Simulation summary

## Ta₃Zn (P4/mmm)
r2SCAN results
density of states at the Fermi energy: 0.78 per eV per atom

## (110) NbMo₅ surface (Cmmm)
r2SCAN results
surface energy: 3.2 J/m2

## Ni₄Rh₇Ir (P1̄)
r2SCAN results
magnetic moment: 0.6 Bohr magnetons per atom

## Lu₂GeO₅ (P2₁/c)
HSE06 results
computed minimum direct energy gap: 5.47 eV
computed band-gap energy (incl. SOC): 5.46 eV
computed minimum vertical band gap in the presence of SOC: 5.46 eV

## Co₂FeAl(110) (Fm3̄m)/silicon nitride (101̄0) (P31c) junction
r2SCAN+rVV10 results
shortest nearest-neighbour distance across the interface: 1.93 Å
interface dipole: -1.17 eV

## kagome-staircase Ni₃V₂O₈
r2SCAN+U results
heat of formation: -1.9 eV/atom

## ZrTaIr₂ (P4/mmm), neutral Ir-on-Zr antisite defect (Ir_{Zr}), 32-atom supercell, referenced to the pure elements
PET-OMAD-S (machine-learned potential) results
E_form: -0.2 eV

## In₂SnS (I4̄2d)
HSE06 results
volume: 31 Å3/atom